First-principles data

1. Cl₂F₂InRb (space group P4/mmm, no. 123): TM unit cell volume (Z = 1) 145.3 Å³, volume per atom 24.21 Å³
2. SrBNCl<sub>2</sub> (space group P321, no. 150): r²SCAN+rVV10 unit cell volume (Z = 3) 340.7 Å³
3. Be<sub>4</sub>SiN<sub>4</sub> (space group Cm, no. 8): r2SCAN meta-GGA conventional cell volume 403.9 Å³, number of atoms in the cell 54
4. β-PbO<sub>2</sub>: GGA-PBE volume of the conventional unit cell 88.99 Å³, number of atoms in the cell 6, volume per atom 14.83 Å³